Simulation summary

[r2SCAN+rVV10] SiS₂(110)/KZnF₃(100) interface, fit 2: work of separation = 0.302 J/m², shortest distance across = 2.67 Å, interface dipole = -1.29 eV
[HISS+SOC] Ca₄N₂BrI in R3̄m, #166, (112̄0) surface plane, 3.7 Å film: surface electron affinity = 1.64 eV